First-principles data

We ran DFT (LDA) on TiMnO3 [R3c] and found that its magnetic moment per formula unit is 0.00 μB.
We ran DFT-r2SCAN on Cu2ZnSnSe2S2 [Pmn21] and found that its magnetic moment per formula unit is 0.00 μB.
When Fe2PtNi [Pmmm] is calculated with revPBE, the magnetic moment per formula unit is 6.40 μB.
We ran DFT-HSE06 on YMn2Si2 [Fmmm] (remark: another spin order may be lower) and found that its magnetic moment per formula unit is 7.81 μB.
When RhIrO4 [Pmn21] is calculated with DFT-r2SCAN, the magnetic moment per formula unit is 0.00 μB.
We ran DFT-r2SCAN on Bi2Fe2Al2O9 [Pbam] and found that its magnetic moment per formula unit is 0.00 μB.
We ran DFT-r2SCAN on RhIr2SnB [P4/mbm] and found that its magnetic moment per formula unit is 0.00 μB.
When La3InO6 [R3] is calculated with DFT-r2SCAN, the magnetic moment per formula unit is 0.00 μB.
When Ge4Se [Immm] is calculated with DFT-HSE06, the magnetic moment per formula unit is 0.00 μB.
When CaFe2O2S2 [P21/c] is calculated with DFT-r2SCAN, the magnetic moment per formula unit is 0.00 μB.
We ran r²SCAN+rVV10 on cobalt monocarbide [P-3m1] (remark: the magnetic order is undecided) and found that its magnetic moment per formula unit is 1.8 μB.
We ran DFT-r2SCAN on Tl2CoFeF7 [Imma] (remark: another spin order may be lower) and found that its magnetic moment per formula unit is 2.00 μB.
We ran WC on BiRuO3 [Pm-3m] (remark: another spin order may be lower) and found that its magnetic moment per formula unit is 1.06 μB.
We ran DFT-r2SCAN on Zr2Cd3 [I4/mmm] and found that its magnetic moment per formula unit is 0.00 μB.
When PaS [Fm-3m] is calculated with DFT-r2SCAN, the magnetic moment per formula unit is 0.8 μB.
We ran PBEsol+SOC on barium iron molybdate [P4/mmm] and found that its magnetic moment per formula unit is 3.60 μB.
When CsFe2Se3 [Cmcm] is calculated with HISS (remark: other calculations of this phase find no net moment), the magnetic moment per formula unit is 6.25 μB.
When HfCu4Al8 [I4/mmm] is calculated with DFT-r2SCAN, the magnetic moment per formula unit is 0.00 μB.
We ran DFT-PBEsol on CaNb3O6 [Immm] and found that its magnetic moment per formula unit is 0.00 μB.
When TiMo2N4 [Pbcn] is calculated with DFT-r2SCAN, the magnetic moment per formula unit is 0.00 μB.
When CoRuGa2 [P4/mmm] is calculated with DFT-r2SCAN, the magnetic moment per formula unit is 0.00 μB.
We ran DFT-r2SCAN on SrNi2Si2 [I4/mmm] and found that its magnetic moment per formula unit is 0.00 μB.
We ran DFT-PBE on Zr5Fe2B2C5 [Cmmm] and found that its magnetic moment per formula unit is 0.00 μB.
We ran r²SCAN+U on RbCr2F6 [I-4m2] and found that its magnetic moment per formula unit is 0.00 μB.